Formula	Space group	Method	Magnetic moment per formula unit [μB]
Ti2AgAu	Pmma	r²SCAN	0.00
cubic RhP2	Pa-3	GGA-PBE	0.00
orthorhombic CdPd5Mg2	Pbam	r²SCAN	0.00
Cs12Hg11CdSb12Se36	Cm	HSEsol	0.00